ScAl3C3 (space group P63/mmc), self-trapped electron by r2SCAN meta-GGA (remark: no self-trapped carrier was found) -> energy gain upon self-trapping 0.00 eV
Cs5BiMo4O16 (space group C2/c), self-trapped electron by r2SCAN meta-GGA -> energy gain upon self-trapping 0.87 eV, depth of the level below the bottom of the conduction band 2.62 eV, lattice distortion energy 1.75 eV
Sr5V3O12F (space group P63/m), self-trapped electron by r2SCAN meta-GGA -> energy gain upon self-trapping 0.96 eV, depth of the level below the bottom of the conduction band 2.05 eV, lattice distortion energy 1.09 eV, hopping energy barrier E_hop 0.41 eV
Li8TaNb7O24 (space group R3), self-trapped electron by r2SCAN meta-GGA -> energy gain upon self-trapping 0.40 eV, depth of the level below the bottom of the conduction band 1.06 eV, lattice distortion energy 0.66 eV